DFT results

Within r²SCAN, ZnPtZrSc [Pmmm, orthorhombic] is found to have a D(EF) of 0.55 per eV per atom.

Hf2ZnP [P21/m] was studied in r²SCAN, where its imaginary part of the interband dielectric function at 0.5 eV equals 35, its imaginary part of the interband dielectric function at 0.75 eV equals 26, its imaginary part of the interband dielectric function at 1 eV equals 21, its imaginary part of the interband dielectric function at 1.25 eV equals 19, its imaginary part of the interband dielectric function at 1.5 eV equals 21 and its imaginary part of the interband dielectric function at 2 eV equals 18.

Within r2SCAN shifted to the HSE06 gap, NpTl2RbF8 [I-4m2, tetragonal] is found to have a calculated onset–gap separation (E_onset − E_gap) of 0.05 eV, a direct absorption onset at α = 10 μm⁻¹ of 3.30 eV, a direct-transition absorption coefficient α(589 nm) of 0.00 per μm and a limiting efficiency of a 0.5-micrometre-thick solar cell based on the direct absorption spectrum of 14.4 %.

Zn3Pd4Fe [P4/mmm, tetragonal] was studied in r²SCAN, where its net magnetization equals 0.00 μB per atom.

Within r2SCAN+U, RbPuS2O8 [P2/c, monoclinic] is found to have a S quadrupolar coupling magnitude of 5.00 MHz and a highest ν_NQR(S) of 2.80 MHz.

MnMg4Te5 [I-4, tetragonal] was studied in r2SCAN+rVV10 and HSE06, where its electronic part of the relative permittivity (εel) equals 5.15, its ε_ion equals 2.20, its index of refraction (n) equals 2.27, its Δn equals 0.000, its below-gap reflectance equals 0.151 and its optical polarizability equals 45.7 Å³ per formula unit.

Within r²SCAN, the (101) ScCuOSe surface [P4/nmm, tetragonal] (Sc-terminated, with CuO beneath, from the bulk band edges) is found to have an E_vac − E_CBM of 2.29 eV.

Cr4OF11 [P1, triclinic] was studied in r2SCAN+U (remark: without LO-TO splitting), where its highest phonon wavenumber at q = 0 (without LO–TO splitting) equals 653 1/cm.

Within r²SCAN, La4SeS2 [R-3m, rhombohedral] is found to have a volumetric mass density of 5.63 g/cc, an energy above the convex hull of competing phases of 48 meV atom⁻¹, an E_coh per atom of 5.44 eV per atom and a DOS(EF) of 0.59 per eV per atom.

aluminum antimonide (AlSb) [P63/mmc, hexagonal] was studied in r²SCAN, where its volumetric mass density equals 5.277 g/cc, its mean nearest-neighbour distance equals 2.863 Å, its cell parameter a equals 4.142 Å, its c-axis lattice parameter equals 6.299 Å and its average nearest-neighbor distance around Sb (CN = 6) equals 2.863 Å. Measurements on AlSb (F-43m) find a density of 4.2176 g/cm³ (289 K, specific gravity 16/4 C).

Within GGA-PBEsol, NiW2Ta3 [P4/mmm, tetragonal] is found to have a lowest optical phonon frequency at Γ (imaginary shown as negative) of 70.42 1/cm.

Within HSE06+D3, phosphoric acid (H3PO4) [P21/c, monoclinic] is found to have a calculated minimum direct band gap of 8.00 eV.

Within r2SCAN+rVV10, C5H7Cl2NO2 [P21/c] is found to have a ΔE(VB1–VB2) of 0.00 eV.

AgLaO2 [R-3m, rhombohedral] was studied in r2SCAN shifted to the HSE06 gap, where its zero-frequency electronic refractive index equals 2.07, its electronic part of the relative permittivity (εel) equals 4.28, its RI at 589 nm equals 2.15, its Δn(λ → ∞) equals 0.071, its Δn at 589 nm equals 0.095 and its reciprocal dispersive power equals 18.

The (001) surface of Ag2Al2Te3S [C2] (ending in Ag over Te, from the bulk band edges) was studied in HSE, where its E_vac − E_CBM equals 3.53 eV.

InRuSc2C [P4/mmm, tetragonal] was studied in r²SCAN, where its D(EF) equals 0.52 per eV per atom.